Calculated properties

[HSEsol] Ga8Al7BiAs8P8 (P1): computed band gap = 0.73 eV
[HSE06 with spin-orbit coupling] rhombohedral Na3PbS (R-3m, no. 166): computed band gap = 0.51 eV
[r2SCAN+rVV10] monoclinic BaRbSe4Ta (P21/m, no. 11): computed band gap = 2.36 eV
[evGW0@r2SCAN] trigonal GaHSiSr (P3m1, no. 156), (10-10) plane strained biaxially by -1.2%: computed band gap = 1.01 eV
[rVV10] galena (PbS) (Fm-3m), +1.5% uniaxial strain along [110]: computed band gap = 0.35 eV; vs experimental value: unstrained PbS (Fm-3m): band gap 0.4 eV (bulk)
[an optimally tuned hybrid with spin-orbit coupling] rhombohedral B2MgO6Sn (R-3, no. 148): computed band gap = 7.30 eV
[hybrid DFT (HSE06)] Al0.867Sc0.133N (P63mc), random alloy: computed band gap = 5.32 eV
[HISS] MoW3Te8 (P-6m2): computed band gap = 1.44 eV
[hybrid DFT (HSE06)] orthorhombic GePb5Sn2 (Cmm2, no. 35), (001) plane strained biaxially by +1%: computed band gap = 0.00 eV
[TM] tetragonal Au2GaLaZn (I-4m2, no. 119): computed band gap = 0.00 eV
[hybrid DFT (HSE06)] orthorhombic Ag3InPd3Sb (Imm2, no. 44), (010) plane strained biaxially by -2.4%: computed band gap = 0.00 eV
[hybrid DFT (HSE06)] HgInZrI6 (P312): computed band gap = 0.47 eV
[M11] monoclinic Cd4SSe3TeZn (C2, no. 5), +2.4% [010] uniaxial strain: computed band gap = 6.55 eV
[hybrid DFT (HSE06)] Rb3Na2UF9 (P-3m1): computed band gap = 3.65 eV
[hybrid DFT (HSE06)] CrS (Cmcm): computed band gap = 1.45 eV
[TPSS] β-O2Pb, (110) plane strained biaxially by +1%: computed band gap = 0.00 eV; vs experimental value: unstrained O2Pb (β, P42/mnm): optical gap 1.7 eV
[hybrid DFT (HSE06)] tetragonal CuO6Ru2 (P42/mnm, no. 136): computed band gap = 0.91 eV
[hybrid DFT (HSE06)] rhombohedral CsCmS2 (R-3m, no. 166): computed band gap = 2.92 eV
[MVS] HfMnGaC (P-6m2), no spin: computed band gap = 0.00 eV
[DFT (r2SCAN)] La3CO2 (P-3m1): computed band gap = 0.00 eV
[Hartree-Fock] Pb3HgTe4 (P1): computed band gap = 5.14 eV
[r2SCAN+rVV10] monoclinic Ca2In3PaTe6 (C2/m, no. 12): computed band gap = 0.49 eV
[DFT (r2SCAN)] Co5Si6 (Immm): computed band gap = 0.00 eV
[DD-RSH-CAM+SOC] tetragonal Cu2GaScTe4 (I-4, no. 82): computed band gap = 1.42 eV